DFT results

CuAsS₂ (Pnma), negative charge carriers (e⁻) | r2SCAN + SOC (remark: The undoped crystal's own electrons and holes change the coefficient by 10 μV/K or more up to 10¹⁹ per cm³ at 600 K and up to 10²⁰ at 900 K, and the second set's often at heavier doping and lower temperature too. Those values hang on the gap, and on giving electrons and holes the same relaxation time. r2SCAN usually makes a gap too narrow) | S (300 K, doping 1e+18 cm⁻³): -598 uV/K | S (300 K, doping 1e+19 cm⁻³): -400 uV/K | S (300 K, doping 1e+20 cm⁻³): -206 uV/K | S (300 K, doping 1e+21 cm⁻³): -31 uV/K
BaY₂O₄ (barium yttrium oxide) (Cmcm), positive charge carriers (holes) | r2SCAN + SOC | S (300 K, doping 1e+18 cm⁻³): 756 uV/K | S (300 K, doping 1e+19 cm⁻³): 558 uV/K | S (300 K, doping 1e+20 cm⁻³): 361 uV/K | S (300 K, doping 1e+21 cm⁻³): 178 uV/K
spinel zinc gallate (Fd3̄m), negative charge carriers (e⁻) | r2SCAN + SOC | S (300 K, doping 1e+18 cm⁻³): -324 uV/K | S (300 K, doping 1e+19 cm⁻³): -144 uV/K | S (300 K, doping 1e+20 cm⁻³): -39 uV/K
YScO3 (Pnma), holes | HSE06 + SOC | S (300 K, doping 1e+18 cm⁻³): 568 uV/K | S (300 K, doping 1e+19 cm⁻³): 372 uV/K | S (300 K, doping 1e+20 cm⁻³): 189 uV/K | S (300 K, doping 1e+21 cm⁻³): 74 uV/K
TaP (tantalum phosphide) (I4₁md), negative charge carriers (e⁻) | r2SCAN + SOC (remark: The undoped crystal's own electrons and holes change the coefficient by 10 μV/K or more up to 10²⁰ per cm³ at 300 K, up to 10²⁰ at 600 K and up to 10²¹ at 900 K, and the second set's often at heavier doping and lower temperature too. Those values hang on the overlap, and on giving electrons and holes the same relaxation time. r2SCAN can close a real gap. HSE06 gives these bands no gap) | S (300 K, doping 1e+18 cm⁻³): -13 uV/K | S (300 K, doping 1e+19 cm⁻³): -22 uV/K | S (300 K, doping 1e+20 cm⁻³): -78 uV/K | S (300 K, doping 1e+21 cm⁻³): -56 uV/K
LiSrTa₂O₇H (Ama2), positive charge carriers (holes) | HSE06 + SOC | S (300 K, doping 1e+18 cm⁻³): 639 uV/K | S (300 K, doping 1e+19 cm⁻³): 441 uV/K | S (300 K, doping 1e+20 cm⁻³): 251 uV/K | S (300 K, doping 1e+21 cm⁻³): 106 uV/K
SrZrAs₂O₈ (C2/m), negative charge carriers (e⁻) | HSE06 + SOC | S (300 K, doping 1e+18 cm⁻³): -552 uV/K | S (300 K, doping 1e+19 cm⁻³): -355 uV/K | S (300 K, doping 1e+20 cm⁻³): -168 uV/K | S (300 K, doping 1e+21 cm⁻³): -29 uV/K
SrY2Si2S8 (Cc), holes | r2SCAN + SOC (remark: The holes are so heavy that they may hop rather than move in bands, which the calculation assumes) | S (300 K, doping 1e+18 cm⁻³): 693 uV/K | S (300 K, doping 1e+19 cm⁻³): 494 uV/K | S (300 K, doping 1e+20 cm⁻³): 295 uV/K
Y₂GeTaN₅ (Cmc2₁), negative charge carriers (e⁻) | HSE06 + SOC | S (300 K, doping 1e+18 cm⁻³): -404 uV/K | S (300 K, doping 1e+19 cm⁻³): -214 uV/K | S (300 K, doping 1e+20 cm⁻³): -70 uV/K
Bi₆GeSe₁₀ (R3̄m), positive charge carriers (holes) | HSE06 + SOC | S (300 K, doping 1e+18 cm⁻³): 278 uV/K | S (300 K, doping 1e+19 cm⁻³): 122 uV/K | S (300 K, doping 1e+20 cm⁻³): 117 uV/K | S (300 K, doping 1e+21 cm⁻³): 39 uV/K
CdGa4Sb4Se (R3m), holes | HSE06 + SOC | S (300 K, doping 1e+18 cm⁻³): 312 uV/K | S (300 K, doping 1e+19 cm⁻³): 132 uV/K | S (300 K, doping 1e+20 cm⁻³): 46 uV/K
Cu2InGaSe4 (I-4), electrons | HSE06 + SOC | S (300 K, doping 1e+18 cm⁻³): -209 uV/K | S (300 K, doping 1e+19 cm⁻³): -70 uV/K
γ-PdCl2 (P21/c), holes | r2SCAN + SOC (remark: The undoped crystal's own electrons and holes change the coefficient by 10 μV/K or more up to 10¹⁸ per cm³ at 600 K and up to 10¹⁹ at 900 K, and the second set's often at heavier doping and lower temperature too. Those values, of which some even have their sign reversed, hang on the gap, and on giving electrons and holes the same relaxation time. r2SCAN usually makes a gap too narrow. HSE06 gives these bands a gap of 2.08 eV) | S (300 K, doping 1e+18 cm⁻³): 563 uV/K | S (300 K, doping 1e+19 cm⁻³): 366 uV/K | S (300 K, doping 1e+20 cm⁻³): 182 uV/K | S (300 K, doping 1e+21 cm⁻³): 86 uV/K
gunningite (ZnSO₄·H₂O), positive charge carriers (holes) | HSE06 + SOC | S (300 K, doping 1e+18 cm⁻³): 640 uV/K | S (300 K, doping 1e+19 cm⁻³): 442 uV/K | S (300 K, doping 1e+20 cm⁻³): 251 uV/K | S (300 K, doping 1e+21 cm⁻³): 100 uV/K
Ag4TiSe4 (I-42m), electrons | r2SCAN + SOC (remark: The undoped crystal's own electrons and holes change the coefficient by 10 μV/K or more up to 10¹⁸ per cm³ at 900 K, and the second set's often at heavier doping and lower temperature too. Those values hang on the gap, and on giving electrons and holes the same relaxation time. r2SCAN usually makes a gap too narrow) | S (300 K, doping 1e+18 cm⁻³): -575 uV/K | S (300 K, doping 1e+19 cm⁻³): -379 uV/K | S (300 K, doping 1e+20 cm⁻³): -197 uV/K | S (300 K, doping 1e+21 cm⁻³): -56 uV/K
Y(NH3)(BH4)3 (Cmc21), holes | HSE06 + SOC | S (300 K, doping 1e+18 cm⁻³): 658 uV/K | S (300 K, doping 1e+19 cm⁻³): 460 uV/K | S (300 K, doping 1e+20 cm⁻³): 265 uV/K | S (300 K, doping 1e+21 cm⁻³): 97 uV/K
TlKO₂ (R3̄m), positive charge carriers (holes) | r2SCAN + SOC (remark: The undoped crystal's own electrons and holes change the coefficient by 10 μV/K or more up to 10¹⁸ per cm³ at 900 K, and the second set's often at heavier doping and lower temperature too. Those values hang on the gap, and on giving electrons and holes the same relaxation time. r2SCAN usually makes a gap too narrow. HSE06 gives these bands a gap of 2.04 eV) | S (300 K, doping 1e+18 cm⁻³): 720 uV/K | S (300 K, doping 1e+19 cm⁻³): 523 uV/K | S (300 K, doping 1e+20 cm⁻³): 339 uV/K | S (300 K, doping 1e+21 cm⁻³): 187 uV/K
YScIn2O6 (R3), holes | HSE06 + SOC | S (300 K, doping 1e+18 cm⁻³): 809 uV/K | S (300 K, doping 1e+19 cm⁻³): 611 uV/K | S (300 K, doping 1e+20 cm⁻³): 413 uV/K | S (300 K, doping 1e+21 cm⁻³): 218 uV/K
Cd₄HgO₅ (C2/m), negative charge carriers (e⁻) | r2SCAN + SOC (remark: The undoped crystal's own electrons and holes change the coefficient by 10 μV/K or more up to 10²⁰ per cm³ at 300 K, up to 10²⁰ at 600 K and up to 10²⁰ at 900 K, and the second set's often at heavier doping and lower temperature too. Those values, of which some even have their sign reversed, hang on the overlap, and on giving electrons and holes the same relaxation time. r2SCAN can close a real gap) | S (300 K, doping 1e+18 cm⁻³): 37 uV/K | S (300 K, doping 1e+19 cm⁻³): 34 uV/K | S (300 K, doping 1e+20 cm⁻³): -1 uV/K
VBaO₃Cl (Pnma), positive charge carriers (holes) | r2SCAN + SOC | S (300 K, doping 1e+18 cm⁻³): 715 uV/K | S (300 K, doping 1e+19 cm⁻³): 517 uV/K | S (300 K, doping 1e+20 cm⁻³): 318 uV/K | S (300 K, doping 1e+21 cm⁻³): 117 uV/K
Sc₂Te₃ (scandium(III) telluride) (C2/m), negative charge carriers (e⁻) | HSE06 + SOC | S (300 K, doping 1e+18 cm⁻³): -466 uV/K | S (300 K, doping 1e+19 cm⁻³): -292 uV/K | S (300 K, doping 1e+20 cm⁻³): -121 uV/K | S (300 K, doping 1e+21 cm⁻³): -27 uV/K
LaCuTeS (P21/c), electrons | HSE06 + SOC | S (300 K, doping 1e+18 cm⁻³): -417 uV/K | S (300 K, doping 1e+19 cm⁻³): -226 uV/K | S (300 K, doping 1e+20 cm⁻³): -78 uV/K | S (300 K, doping 1e+21 cm⁻³): -19 uV/K
In3GeO6 (Cmc21), electrons | HSE06 + SOC | S (300 K, doping 1e+18 cm⁻³): -1 uV/K | S (300 K, doping 1e+19 cm⁻³): -1 uV/K | S (300 K, doping 1e+20 cm⁻³): -1 uV/K | S (300 K, doping 1e+21 cm⁻³): 0 uV/K
Ag₂TeS (Cmc2₁), negative charge carriers (e⁻) | HSE06 + SOC | S (300 K, doping 1e+18 cm⁻³): -30 uV/K | S (300 K, doping 1e+19 cm⁻³): -36 uV/K | S (300 K, doping 1e+20 cm⁻³): -61 uV/K | S (300 K, doping 1e+21 cm⁻³): -23 uV/K
double perovskite La₂LiSbO₆, positive charge carriers (holes) | r2SCAN + SOC | S (300 K, doping 1e+18 cm⁻³): 757 uV/K | S (300 K, doping 1e+19 cm⁻³): 559 uV/K | S (300 K, doping 1e+20 cm⁻³): 363 uV/K | S (300 K, doping 1e+21 cm⁻³): 177 uV/K
RhPO₄ (rhodium(III) phosphate) (Imma), negative charge carriers (e⁻) | r2SCAN + SOC | S (300 K, doping 1e+18 cm⁻³): -664 uV/K | S (300 K, doping 1e+19 cm⁻³): -467 uV/K | S (300 K, doping 1e+20 cm⁻³): -276 uV/K | S (300 K, doping 1e+21 cm⁻³): -94 uV/K
NaBS₂ (sodium metathioborate) (R3̄c), negative charge carriers (e⁻) | r2SCAN + SOC | S (300 K, doping 1e+18 cm⁻³): -722 uV/K | S (300 K, doping 1e+19 cm⁻³): -524 uV/K | S (300 K, doping 1e+20 cm⁻³): -325 uV/K | S (300 K, doping 1e+21 cm⁻³): -125 uV/K
BiGaCl4 (C2/c), electrons | r2SCAN + SOC | S (300 K, doping 1e+18 cm⁻³): -588 uV/K | S (300 K, doping 1e+19 cm⁻³): -390 uV/K | S (300 K, doping 1e+20 cm⁻³): -197 uV/K | S (300 K, doping 1e+21 cm⁻³): -44 uV/K
LiBr·H₂O (Cmcm), positive charge carriers (holes) | r2SCAN + SOC | S (300 K, doping 1e+18 cm⁻³): 706 uV/K | S (300 K, doping 1e+19 cm⁻³): 508 uV/K | S (300 K, doping 1e+20 cm⁻³): 313 uV/K | S (300 K, doping 1e+21 cm⁻³): 142 uV/K
Cu₂Ba₂S₃ (C2/m), negative charge carriers (e⁻) | r2SCAN + SOC (remark: The undoped crystal's own electrons and holes change the coefficient by 10 μV/K or more up to 10¹⁹ per cm³ at 900 K, and the second set's often at heavier doping and lower temperature too. Those values hang on the gap, and on giving electrons and holes the same relaxation time. r2SCAN usually makes a gap too narrow. HSE06 gives these bands a gap of 1.49 eV) | S (300 K, doping 1e+18 cm⁻³): -448 uV/K | S (300 K, doping 1e+19 cm⁻³): -254 uV/K | S (300 K, doping 1e+20 cm⁻³): -94 uV/K | S (300 K, doping 1e+21 cm⁻³): -22 uV/K
TiGeO₄ (P2₁/c), positive charge carriers (holes) | r2SCAN + SOC | S (300 K, doping 1e+18 cm⁻³): 561 uV/K | S (300 K, doping 1e+19 cm⁻³): 364 uV/K | S (300 K, doping 1e+20 cm⁻³): 177 uV/K | S (300 K, doping 1e+21 cm⁻³): 50 uV/K
Sn₂BeMgAs₄ (I4̄), negative charge carriers (e⁻) | HSE06 + SOC | S (300 K, doping 1e+18 cm⁻³): -377 uV/K | S (300 K, doping 1e+19 cm⁻³): -192 uV/K | S (300 K, doping 1e+20 cm⁻³): -65 uV/K | S (300 K, doping 1e+21 cm⁻³): -38 uV/K